First-principles data

With r2SCAN, we obtain for Al4BaLa (P-3m1, no. 164) a cell volume (12 atoms) of 290.0 Å³ and a volume per atom of 24.17 Å³. With MACE-MPA-0 (machine-learned potential), we obtain for Ba2MnO6V (P4/mmm, no. 123) a cell volume of 131.4 Å³ and a number of atoms in the cell of 10. With SG4, we obtain for Cu2GeMgSe4 (I-4, no. 82) a cell volume of 355.5 Å³ and a number of formula units Z of 2. Calculations on GeO3Pb (R-3, no. 148) with r²SCAN+rVV10 yield a cell volume (hexagonal axes) of 450.3 Å³ and a number of atoms in the cell of 30. With r2SCAN, we obtain for AgMg4Pd (P4/mmm, no. 123) a cell volume of 111.8 Å³, a number of formula units Z of 1 and a volume per atom of 18.63 Å³. Calculations on Ge3NiY (Cmmm, no. 65) with PBE0 yield a cell volume (20 atoms) of 354.4 Å³ and a volume per atom of 17.72 Å³. Calculations on Al4Fe2O9 (P-3c1, no. 165) with r2SCAN yield a cell volume (Z = 2) of 271.5 Å³ and a volume per atom of 9.050 Å³. With r²SCAN+rVV10, we obtain for Cl4I2Na2Te (Pnnm, no. 58) a cell volume (18 atoms) of 570.2 Å³. Calculations on Tl2Ga2Se3Te (P3m1) with LDA yield a cell volume of 449.6 Å³, a number of formula units Z of 2 and a volume per atom of 28.10 Å³. With PBEsol, we obtain for Pt7V (Fm-3m, no. 225) a cell volume (Z = 4) of 472.6 Å³. Calculations on ordered Zn0.4Mg0.6S0.8Se0.2 (R3m, no. 160) with r2SCAN yield a cell volume (hexagonal axes, 30 atoms) of 659.1 Å³. Calculations on Cd4S2SeTe (P4mm, no. 99) with LDA yield a cell volume of 177.5 Å³, a number of formula units Z of 1 and a volume per atom of 22.18 Å³. Calculations on InPtZnZr (F-43m, no. 216) with r2SCAN yield a cell volume of 286.2 Å³ and a number of atoms in the cell of 16. With r2SCAN, we obtain for rock-salt CNb a cell volume (Z = 4) of 90.08 Å³. Calculations on Cd2Zn3O5 (Pmn21) with r2SCAN yield a cell volume of 987.2 Å³ and a number of formula units Z of 8. Calculations on BaZnGa2Si (I-4m2) with BEEF-vdW yield a cell volume (10 atoms) of 224.1 Å³ and a volume per atom of 22.41 Å³. Calculations on As2Cu (Pa-3, no. 205) with r2SCAN yield a cell volume (Z = 4) of 208.2 Å³. Calculations on GeRu4SnZn2 (P4/mmm, no. 123) with r2SCAN yield a cell volume of 113.0 Å³ and a number of formula units Z of 1. With r²SCAN+U, we obtain for Ca4Mn4O11Sc (P1, no. 1) a cell volume of 233.2 Å³ and a number of formula units Z of 1. With r2SCAN, we obtain for AgZn3 (P-4m2, no. 115) a cell volume of 178.1 Å³, a number of atoms in the cell of 12 and a volume per atom of 14.84 Å³. With PBEsol, we obtain for AgCa2Co (P4/mmm, no. 123) a cell volume (4 atoms) of 85.38 Å³ and a volume per atom of 21.35 Å³. With SOGGA, we obtain for MoTi4 (C2/m, no. 12) a cell volume (Z = 2) of 160.4 Å³. Calculations on LaO2TeTi (P4/mmm, no. 123) with SevenNet-l3i5 (machine-learned potential) yield a cell volume (5 atoms) of 94.65 Å³ and a volume per atom of 18.93 Å³. With r2SCAN, we obtain for ThHf (Pnma) a cell volume of 218.5 Å³ and a number of atoms in the cell of 8.